Crystal  Space group  Functional  Result
Au3Zn  Cmmm  PBEsol  unit cell volume 131.0 Å³; number of formula units Z 2
SrSi2-type BaSi₂  -  r²SCAN  unit cell volume 305.6 Å³; number of atoms in the cell 12
antiperovskite Sc₃TlC  -  PET-OMat-S (machine-learned potential)  unit cell volume (Z = 1) 94.56 Å³
SrEuZnTe₃  Cmcm, #63  r²SCAN+rVV10  unit cell volume 780.2 Å³; number of formula units Z 4
BP  Fm-3m  WC  unit cell volume 79.65 Å³; number of formula units Z 4
CaTe  P63/mmc  PBE  unit cell volume 132.2 Å³; number of atoms in the cell 4; volume per atom 33.04 Å³
Cs3Bi2I6Br3  P-3m1  r²SCAN+rVV10  unit cell volume 609.7 Å³; number of atoms in the cell 14
B₂NAs  P4̄m2, #115  GFN1-xTB (tight binding)  unit cell volume (4 atoms) 38.25 Å³